We ran r2SCAN on Br1 Cl1 Cu1 Li4 N1 in Imm2 and found that its volume of the unit cell (16 atoms) is 262.2 Å³ and its volume per atom is 16.39 Å³.
We ran r²SCAN+rVV10 on Li1 O6 V1 W1 in R3 and found that its volume of the unit cell (hexagonal axes, 27 atoms) is 289.2 Å³.
We ran HSE06 on ScCuO2 in C2/m and found that its volume of the unit cell (Z = 2) is 102.3 Å³.
When ZrMoCN in P3m1 is calculated with rev-vdW-DF2, the volume of the unit cell is 46.71 Å³ and the number of atoms in the cell is 4.
When Ag1 In3 Zr5 in P63/mcm is calculated with r2SCAN, the volume of the unit cell (Z = 2) is 395.1 Å³ and the volume per atom is 21.95 Å³.
When Bi1 In1 S2 in P-6m2 is calculated with rVV10, the volume of the unit cell is 120.4 Å³ and the number of atoms in the cell is 4.
When Be1 O6 Rh2 Si1 in P-6m2 is calculated with r2SCAN, the volume of the unit cell is 93.80 Å³, the number of atoms in the cell is 10 and the volume per atom is 9.380 Å³.
When C2 In1 P1 Ti4 in P-6m2 is calculated with HISS, the volume of the unit cell is 107.8 Å³ and the number of atoms in the cell is 8.
When NbTeSeI2 in C2/m is calculated with rev-vdW-DF2, the volume of the unit cell (20 atoms) is 625.5 Å³.
When Nb2 Sc1 Zn6 in P6/mmm is calculated with r2SCAN, the volume of the unit cell is 141.3 Å³ and the number of formula units Z is 1.
When Tm5Al2Si in Fmmm is calculated with r2SCAN, the volume of the unit cell (64 atoms) is 1533 Å³.
When Cd3Te2Se in Cc is calculated with r²SCAN+rVV10, the volume of the unit cell is 778.3 Å³ and the number of atoms in the cell is 24.
When BaMgSnSe4 in P4/nbm is calculated with PBEsol, the volume of the unit cell is 424.2 Å³ and the number of formula units Z is 2.
We ran PBEsol on ordered GeSe0.25Te0.75 in Pm and found that its volume of the unit cell is 201.6 Å³, its number of atoms in the cell is 8 and its volume per atom is 25.20 Å³.
We ran HSE06 on Cu1 In1 Mg1 Te3 in Cc and found that its volume of the unit cell is 760.3 Å³ and its number of atoms in the cell is 24.
When Cu2InCoSe4 in I-42m is calculated with HSE06, the volume of the unit cell (16 atoms) is 369.6 Å³.
We ran r2SCAN on Ca1 Ga4 Pt2 Sr1 in Amm2 and found that its volume of the unit cell is 328.3 Å³ and its number of formula units Z is 2.
We ran r²SCAN+rVV10 on Sc4 Se9 Y2 in P-3c1 and found that its volume of the unit cell (Z = 2) is 764.4 Å³.
We ran PET-OMat-S (machine-learned potential) on Fe2PtNi in I4/mmm and found that its volume of the unit cell (8 atoms) is 94.33 Å³.
When Al1 Cr1 Ir1 V1 in F-43m is calculated with r2SCAN, the volume of the unit cell is 214.1 Å³ and the number of formula units Z is 4.
We ran HSE06+D3 on In1 Na1 O2 in R-3m and found that its volume of the unit cell (hexagonal axes) is 142.8 Å³, its number of atoms in the cell is 12 and its volume per atom is 11.90 Å³.
We ran PBEsol on MnFePd3Ni3 in P-4m2 and found that its volume of the unit cell (8 atoms) is 100.3 Å³ and its volume per atom is 12.53 Å³.
We ran PBE on Ge3SSe2 in Immm and found that its volume of the unit cell is 261.9 Å³ and its number of formula units Z is 2.
When Al1 N1 O1 Zn1 in Pca21 is calculated with r²SCAN+rVV10, the volume of the unit cell (16 atoms) is 175.0 Å³.
We ran PBE on Ba1 Cd2 P2 in P-3m1 and found that its volume of the unit cell (Z = 1) is 130.3 Å³.
When B2 Be1 C1 N4 in P1 is calculated with rev-vdW-DF2, the volume of the unit cell is 71.60 Å³, the number of atoms in the cell is 8 and the volume per atom is 8.950 Å³.
When Ca1 Ge1 Ni1 Si2 in I4mm is calculated with r2SCAN, the volume of the unit cell is 165.8 Å³ and the number of formula units Z is 2.
We ran r2SCAN on B2 Ni1 W2 in Immm and found that its volume of the unit cell is 102.3 Å³ and its number of formula units Z is 2.
We ran PBE+U on Rb3ErV2O8 in P-3m1 and found that its volume of the unit cell is 254.4 Å³ and its number of atoms in the cell is 14.
We ran PBEsol on Pb3 Si3 Sn2 in Amm2 and found that its volume of the unit cell is 491.9 Å³, its number of atoms in the cell is 16 and its volume per atom is 30.74 Å³.
We ran r2SCAN on As3 Bi2 La8 Sb1 Te2 in P-1 and found that its volume of the unit cell is 532.2 Å³ and its number of atoms in the cell is 16.
We ran r²SCAN+rVV10 on Co1 Hf1 Ni1 Zr1 in Amm2 and found that its volume of the unit cell (8 atoms) is 126.7 Å³.